Simulation summary

Formula, Space group, Method, Result
LiBaAgS2, #129, hybrid DFT (HSE06), unit-cell volume 215.3 Å³; number of atoms in the cell 10; volume per atom 21.53 Å³
RbFeO2, #182, r2SCAN+U, volume of the unit cell 275.8 Å³; number of atoms in the cell 16; volume per atom 17.24 Å³
Au4SiO8, #115, r2SCANh, volume of the unit cell (Z = 1) 179.7 Å³
Sc5PdGa4, #123, DFT (r2SCAN), unit cell volume (10 atoms) 185.2 Å³; volume per atom 18.52 Å³
YAgPo2, #113, r2SCAN+rVV10, cell volume 250.3 Å³; number of formula units Z 2
RbCoS2, #166, r2SCAN+rVV10, unit cell volume (hexagonal axes) 229.0 Å³; number of formula units Z 3
TaGa, #63, DFT (r2SCAN), unit cell volume (8 atoms) 129.4 Å³
Ca15Sn17O48, #146, B3LYP, unit cell volume (hexagonal axes) 3310 Å³; number of formula units Z 3; volume per atom 13.79 Å³
TiMoN, #74, PET-OMAD-S (machine-learned potential), unit cell volume 141.0 Å³; number of formula units Z 4
Al3BN2Sb2, #156, MACE-MPA-0 (machine-learned potential), unit cell volume (8 atoms) 133.2 Å³
Ti3Al5, #123, DFT (r2SCAN), volume of the conventional unit cell 128.3 Å³; number of formula units Z 1; volume per atom 16.03 Å³
YHBr2, P63/mmc, r2SCAN+rVV10, unit-cell volume (Z = 2) 176.5 Å³; volume per atom 22.06 Å³
Ag3In8Ga, #221, DFT (r2SCAN), unit cell volume (Z = 1) 291.6 Å³
NbRuCu, #107, DFT (r2SCAN), volume of the unit cell 87.22 Å³; number of formula units Z 2
Ni2SiO4, Fd-3m, hybrid DFT (HSE06), cell volume V (56 atoms) 521.3 Å³
BaLa2Sc2O7, #139, DFT (r2SCAN), unit cell volume 348.5 Å³; number of formula units Z 2; volume per atom 14.52 Å³